First-principles data

Q: What does PET-OMAD-S (machine-learned potential) give for rutile-type silica?
A: The unit-cell volume is 47.18 Å³ and the number of atoms in the cell is 6.

Task: estimate the MACE-MPA-0 (machine-learned potential) result for SrBaRu2O6 (space group #123).
Answer: unit-cell volume 130.0 Å³ and number of formula units Z 1

Task: estimate the r²SCAN result for NaAgAs2S4 (space group #1).
Answer: unit-cell volume (Z = 1) 170.7 Å³ and volume per atom 21.34 Å³

Q: What does optB88-vdW give for ZrPtPdZn (space group I-4m2)?
A: The unit-cell volume (8 atoms) is 132.3 Å³.